Calculated properties

Zr4C2SbS (P-6m2), hafnium on the zirconium site (site 1 of 2), 1 in 16 / LDA / DOS within ~0.4 eV of EF 0.390 states/eV per atom
CaRuBO5 (C2/c) / r²SCAN / modulus of the ruthenium nuclear quadrupole coupling e²Qq/h 104 MHz / position of the highest-frequency peak in the ruthenium NQR spectrum 30.6 MHz / EFG Vzz (B) 0.171 ×10²¹ V/m² / η of the EFG at B 0.62 / modulus of the boron nuclear quadrupole coupling e²Qq/h 0.168 MHz / position of the highest-frequency peak in the boron NQR spectrum 0.089 MHz
Li2AgMnBr6 (P1) / r²SCAN+U+rVV10 / EFG Vzz (Ag) -3.52 ×10²¹ V/m² / η of the EFG at Ag 0.16 / EFG Vzz (Mn) -1.47 ×10²¹ V/m² / η of the EFG at Mn 0.29 / modulus of the manganese nuclear quadrupole coupling e²Qq/h 11.7 MHz / position of the highest-frequency peak in the manganese NQR spectrum 3.46 MHz
AlN(11-20) on a BiGaO3(001) substrate, lattice match 2 / r²SCAN+rVV10 with HSE06 band edges / valence-band edge of AlN above that of BiGaO3 -0.124 eV / conduction-band edge of AlN above that of BiGaO3 2.58 eV
C7H5NO5Pb (P21/c) / r²SCAN+rVV10 / me* at 3° from a 1.4 m₀ / electron effective mass along a direction 3° from the reciprocal axis c* 4.8 m₀ / electron effective mass along the b axis 18 m₀
amorphous Al62Y25Sr13 oxide / r²SCAN+rVV10 (remark: a learned potential made the glass) / ε∞ 3.09 / εs 11.3
BiGeSe2I (P63mc) / r²SCAN+D4 / exfoliation energy 12.8 meV/Å²
half-Heusler VCoGe / CAM-B3LYP / lowest zone-center optical phonon frequency (negative if imaginary) 263.2 cm^-1
CaY3Cu4 (R-3m) / r²SCAN / EFG Vzz (Ca) -0.02 ×10²¹ V/m²
RhAu2Zn (P4/mmm) / r²SCAN / unscreened Drude ħω_p 5.59 eV / smallest principal Drude plasma energy ħω_p 5.32 eV / quasi-static Q_LSPR (−ε1/ε2) at 633 nm 0.07 / αs (opaque sample) 39 % / T_vis of a 10 nm film 27 % / width of the hyperbolic region 0.00 eV
Ca2Ni3Zn2 (C2/m) / r²SCAN / interband imaginary permittivity ε″ at 3 eV 11 / interband imaginary permittivity ε″ at 5 eV 3.4
Y2NiGe4 (Amm2) / r²SCAN / EFG Vzz (Ni) 1.72 ×10²¹ V/m² / η of the EFG at Ni 0.16 / modulus of the nickel nuclear quadrupole coupling e²Qq/h 6.75 MHz / position of the highest-frequency peak in the nickel NQR spectrum 3.39 MHz
AgCrZrS4 (Imma) / r²SCAN / EFG Vzz (Ag) -4.43 ×10²¹ V/m² / η of the EFG at Ag 0.69 / EFG Vzz (Cr) -1.09 ×10²¹ V/m² / η of the EFG at Cr 0.41 / modulus of the chromium nuclear quadrupole coupling e²Qq/h 3.97 MHz / position of the highest-frequency peak in the chromium NQR spectrum 2.04 MHz
K2AgSnCl8 (P-1) / r²SCAN+rVV10 / ΔE_hull 68 meV per atom / cohesive energy (E_coh) 3.00 eV atom⁻¹ / crystallographic density Dx 2.86 g/cm³ / formation energy per atom including spin-orbit coupling -1.420 eV atom⁻¹
Ag4Ga2Al (P-1) / r²SCAN / unscreened Drude ħω_p 7.01 eV / smallest principal Drude plasma energy ħω_p 6.36 eV / lowest plasmon excitation energy 10.47 eV / quasi-static Q_LSPR (−ε1/ε2) at 633 nm 1.0 / αs (opaque sample) 22 % / T_vis of a 10 nm film 20 %
half-Heusler GdNiBi, at 600 K / r²SCAN / cubic-to-harmonic force ratio in percent at classical thermal displacements 21 / percent of heat-carrying phonon scattering due to four-phonon processes 14 / tunnelling contribution as a percentage of thermal conductivity 3